Formula  Space group  Functional  Result
nickeline (NiAs)  -  GGA-PBEsol  unit cell volume (Z = 2) 55.44 Å³; volume per atom 13.86 Å³
orthorhombic CrB₂  Cmmm  r2SCAN meta-GGA  volume of the unit cell (Z = 6) 140.0 Å³; volume per atom 7.780 Å³
K3NaTe2O6  P-3  SevenNet-0 (machine-learned potential)  unit cell volume 234.6 Å³; number of atoms in the cell 12
tetragonal VRuTaO₆  P4₂nm  GGA-PBEsol  unit cell volume 189.5 Å³; number of formula units Z 2; volume per atom 10.53 Å³
hexagonal IrSb  P6₃/mmc  r2SCAN meta-GGA  unit cell volume 78.16 Å³; number of atoms in the cell 4
monoclinic Mg₅Cu₄  C2/m  r2SCAN meta-GGA  cell volume (Z = 2) 288.2 Å³
V  Im-3m  r2SCAN meta-GGA  conventional cell volume 26.59 Å³; number of atoms in the cell 2
monoclinic La₂(Te₂O₄)(SO₄)₂  P2₁/c  r²SCAN+rVV10  unit-cell volume 528.8 Å³; number of formula units Z 2; volume per atom 14.69 Å³